{"compound": "Zr3O3N2", "space_group": "Cm", "method": "DFT-r2SCAN", "volume [Å³ per atom]": 14}
{"compound": "Au4SnSiSb2", "space_group": "Imma", "method": "PET-OMAD-S (machine-learned potential)", "highest zone-centre vibration of the computed cell [cm⁻¹]": 250.9}
{"compound": "tetragonal BaZrN2 (001)/tetragonal Bi2O2Te (103)", "method": "r2SCAN+rVV10 with HSE06 band edges", "valence offset (film less substrate) [eV]": -0.11}
{"compound": "TlZnPO4", "space_group": "No. 4", "method": "DFT-r2SCAN", "bulk modulus [GPa]": 47}
{"compound": "PdPtAg4 intermetallic", "space_group": "No. 47", "method": "DFT-r2SCAN", "nearest neighbours (Ag–Ag) [Å]": 2.81, "nearest neighbours (Pd–Pd) [Å]": 2.83, "nearest neighbours (Pt–Pt) [Å]": 2.83}
{"compound": "Ba2Pd3Ag intermetallic", "space_group": "No. 166", "method": "DFT-r2SCAN", "volume [Å³ per atom]": 22}
{"compound": "Y3Ru2Ge7 (yttrium ruthenium germanide)", "space_group": "No. 65", "method": "DFT-r2SCAN", "permittivity at 633 nm (ε1)": 2.0, "permittivity at 633 nm (ε2)": 21}
{"compound": "MgRh4Ga3 intermetallic", "space_group": "No. 166", "method": "DFT-r2SCAN", "field gradient Vzz (Mg) [×10²¹ V/m²]": 0.13, "field gradient's asymmetry (Mg)": 0.00, "quadrupole coupling size (Mg) [MHz]": 0.638, "highest NQR line (Mg) [MHz]": 0.191}
{"compound": "MnInZrSe3 (manganese indium zirconium selenide)", "space_group": "No. 63", "method": "DFT-r2SCAN", "nearest neighbours (Mn–Se) [Å]": 2.47, "nearest neighbours (Zr–Se) [Å]": 2.75, "nearest neighbours (In–Se) [Å]": 3.25}
{"compound": "BaAu2In intermetallic", "space_group": "No. 166", "method": "DFT-r2SCAN", "plasma frequency [eV]": 5.40, "rms Fermi velocity [×10⁵ m/s]": 7.97, "resistivity times mean free path [×10⁻¹⁶ Ω m²]": 15.1, "lowest plasma frequency [eV]": 2.53, "highest plasma frequency [eV]": 6.37, "resistivity times mean free path along best axis [×10⁻¹⁶ Ω m²]": 11.3}
{"compound": "AgCu2PS4", "space_group": "No. 121", "system": "point defect V(S)", "method": "DFT-HSE06", "transition level above valence band (0/-2) [eV]": 2.02, "transition level below conduction band (0/-2) [eV]": 0.51}
{"compound": "FeC6N6H4", "space_group": "No. 14", "method": "DFT-HSE06", "theoretical least direct gap [eV]": 6.17, "theoretical band gap with spin-orbit coupling [eV]": 6.14}